amorphous W76Al24
functional: r2SCAN meta-GGA
remark: a learned potential made the glass; some cells are partly ordered
vibrational contribution to the entropy at room temperature: 4.10 k_B per atom
E_ZPE: 32.6 meV/atom

Ti2CrMo3 [R-3m]
functional: PBEsol+DMFT
Sommerfeld coefficient γ: 9.240 mJ/(mol K²)

Al1 Mn1 Pt1 [P63/mmc, No. 194]
functional: r2SCAN meta-GGA
E above hull: 0.0 meV/atom
cohesive energy per atom: 5.00 eV atom⁻¹
D(EF): 0.31 per eV per atom
γ_band: 2.19 mJ/(mol K²)
theoretical density: 10.3 g cm⁻³
SOC-corrected formation energy: -0.811 eV atom⁻¹

Ba8 H1 P5 [I-4, No. 82], element: H
functional: r2SCAN+rVV10, harmonic, at constant volume
CV(298 K) from r2SCAN harmonic phonons: 333 J/(mol K)

Co1 Ga1 Pd1 Sc1 [F-43m, No. 216]
functional: r2SCAN meta-GGA
E above hull: 44 meV/atom
cohesive energy per atom: 4.55 eV atom⁻¹
D(EF): 0.30 per eV per atom
γ_band: 2.88 mJ/(mol K²)
theoretical density: 7.82 g cm⁻³

As1 Ni2 Sc5 [I4/mcm, No. 140]
functional: r2SCAN meta-GGA
E above hull: 16 meV/atom
cohesive energy per atom: 4.68 eV atom⁻¹
D(EF): 0.53 per eV per atom
γ_band: 10.00 mJ/(mol K²)
theoretical density: 4.66 g cm⁻³

Ag2ZnIn2S5 [C2221]
functional: r2SCAN+rVV10, harmonic, at constant volume
CV(298 K) from r2SCAN harmonic phonons: 229 J/(mol K)

BaZnF4 [Cmc21]
functional: r2SCAN+rVV10, harmonic, at constant volume
CV(298 K) from r2SCAN harmonic phonons: 133.8 J/(mol K)

C1 Hf2 N1 [R-3m, No. 166]
functional: r2SCAN meta-GGA
E above hull: 9 meV/atom
cohesive energy per atom: 7.84 eV atom⁻¹
D(EF): 0.22 per eV per atom
γ_band: 2.08 mJ/(mol K²)
theoretical density: 13.19 g cm⁻³
SOC-corrected formation energy: -1.555 eV atom⁻¹

C1 Ge1 Ta2 [R3m, No. 160]
functional: r2SCAN meta-GGA
E above hull: 32 meV/atom
cohesive energy per atom: 7.36 eV atom⁻¹
D(EF): 0.23 per eV per atom
γ_band: 2.20 mJ/(mol K²)
theoretical density: 13.16 g cm⁻³
SOC-corrected formation energy: -0.505 eV atom⁻¹

B2 NiAl [Pm-3m]
functional: PBEsol+DMFT
Sommerfeld coefficient γ: 1.988 mJ/(mol K²)

Zn16Al13 [I-43m]
functional: r2SCAN meta-GGA
E above hull: 103 meV/atom
cohesive energy per atom: 2.32 eV atom⁻¹
D(EF): 0.26 per eV per atom
γ_band: 17.4 mJ/(mol K²)
theoretical density: 5.06 g cm⁻³

GeTaO4 [Fmm2]
functional: PET-MAD, harmonic, on a structure that the potential relaxed and DFT didn't
ω_upper/ω_lower of the lowest phonon gap (MLIP, 1 if none): 1
EZP (ML potential): 70.1 meV/atom
vibrational entropy at 298 K from a machine-learning potential: 113.4 J/(mol K)

Ge5 Si1 V3 [C2, No. 5]
functional: PBEsol+DMFT
Sommerfeld coefficient γ: 22.986 mJ/(mol K²)

Nb1 Ni2 Si2 [I4/mmm, No. 139]
functional: PBEsol+DMFT
Sommerfeld coefficient γ: 5.755 mJ/(mol K²)

YbCu3Mn4O12 [Im-3]
functional: r2SCAN+U
E above hull: 14 meV/atom
D(EF): 0.31 per eV per atom
γ_band: 14.8 mJ/(mol K²)
theoretical density: 6.76 g cm⁻³
SOC-corrected formation energy: -1.792 eV atom⁻¹

As2 F7 Hf1 Pr3 [P63cm, No. 185]
functional: a learned potential, harmonic, on a structure that the potential relaxed and DFT didn't
ω_upper/ω_lower of the lowest phonon gap (MLIP, 1 if none): 1
EZP (ML potential): 41.0 meV/atom
vibrational entropy at 298 K from a machine-learning potential: 376 J/(mol K)

beta-selenium dioxide (SeO2) [Pmc21, No. 26]
functional: r2SCAN+rVV10
static bulk modulus: 26 GPa
B(0 K): 25 GPa
B(300 K): 21 GPa
Cp(300 K): 58.2 J/(mol K)
gravimetric heat capacity (T = 300 K): 0.524 J g⁻¹ K⁻¹
lab value: SeO2 (P42/mbc): heat capacity 13.937 cal/(mol K) (298 K)

Al5 Ba1 Ni2 [Immm, No. 71]
functional: r2SCAN meta-GGA
E above hull: 30 meV/atom
cohesive energy per atom: 4.14 eV atom⁻¹
D(EF): 0.31 per eV per atom
γ_band: 5.76 mJ/(mol K²)
theoretical density: 4.42 g cm⁻³

Co1 Sn1 Zn1 [Amm2, No. 38]
functional: PBEsol+DMFT
Sommerfeld coefficient γ: 5.850 mJ/(mol K²)

K3MoO(SH)S3 [Pmn21]
functional: r2SCAN+rVV10
heat capacity Cv at 50 K: 79 J/(mol K)
heat capacity Cv at 100 K: 143 J/(mol K)
heat capacity Cv at 200 K: 194 J/(mol K)
heat capacity Cv at 298 K: 214 J/(mol K)
heat capacity Cv at 600 K: 233 J/(mol K)
heat capacity Cv at 1000 K: 241 J/(mol K)

Bi1 Cu1 S4 Sn1 [Imma, No. 74]
functional: r2SCAN meta-GGA
S_vib(50 K): 34.3 J/(mol K)
S_vib(100 K): 89.6 J/(mol K)
S_vib(200 K): 180.6 J/(mol K)
S_vib(298 K): 243.6 J/(mol K)
S_vib(600 K): 361.2 J/(mol K)
S_vib(1000 K): 449.4 J/(mol K)

Ba3Sr4Mg [P4/mmm]
functional: r2SCAN meta-GGA
E above hull: 23 meV/atom
cohesive energy per atom: 1.88 eV atom⁻¹
D(EF): 0.83 per eV per atom
γ_band: 15.60 mJ/(mol K²)
theoretical density: 2.93 g cm⁻³

C1 N3 Nb1 V3 [P3m1, No. 156]
functional: PBEsol+DMFT
Sommerfeld coefficient γ: 29.536 mJ/(mol K²)